Calculated properties

Compound  Space group  Case  observed  Theory  Result
Nb6PdPt  Pm-3, no. 200  -  -  DFT-r2SCAN  computed band gap including spin-orbit coupling 0.00 eV
La3Pt2Ge4  C2/m, no. 12  -  -  DFT-r2SCAN  computed band gap including spin-orbit coupling 0.00 eV
KWTeO6  P-31c, no. 163  -  -  DFT-HSE06  computed band gap including spin-orbit coupling 0.00 eV
CuIn0.75Al0.25S2  I-42d, no. 122  chemically disordered alloy  -  DFT-HSE06  computed band gap including spin-orbit coupling 1.54 eV; computed Eg bowing factor 0.69 eV
Pd2Au5Ga  Pbam, no. 55  -  -  DFT-r2SCAN  computed band gap including spin-orbit coupling 0.00 eV
RuRh2Pt  R-3m, no. 166  -  -  DFT-r2SCAN  computed band gap including spin-orbit coupling 0.00 eV
Au3SbTe  R3m, no. 160  -  -  DFT-HSE06  computed band gap including spin-orbit coupling 0.00 eV
ZnGe0.5Sn0.5P2  I-42d, no. 122  chemically disordered alloy  -  DFT-HSE06  computed band gap including spin-orbit coupling 1.83 eV; computed smallest valence-to-conduction band separation at the same k-point 1.95 eV; computed Eg bowing factor 0.52 eV
SrPt2Bi2  P2_1/m, no. 11  -  SrPt2Bi2 (CaBe2Ge2 type, P4/nmm): band gap = 0 eV (a metal, no gap)  DFT-HSE06  computed band gap including spin-orbit coupling 0.00 eV
NbWMoMn  F-43m, no. 216  -  -  DFT-r2SCAN  computed band gap including spin-orbit coupling 0.00 eV
Sr2Pt5Zn5  Pmmm  -  -  DFT-r2SCAN  computed band gap including spin-orbit coupling 0.00 eV
Sr8TlIn2  C2/m, no. 12  -  -  DFT-r2SCAN  computed band gap including spin-orbit coupling 0.00 eV
HfNiC  P-62m  -  -  DFT-HSE06  computed band gap including spin-orbit coupling 0.00 eV
Sc3SnN  Pm-3m, no. 221  -  -  DFT-r2SCAN  computed band gap including spin-orbit coupling 0.00 eV
Sr2AuTe  Cmcm, no. 63  -  -  DFT-HSE06  computed band gap including spin-orbit coupling 0.00 eV
Zr2TeSe2  C2/c  -  -  DFT-r2SCAN  computed band gap including spin-orbit coupling 0.00 eV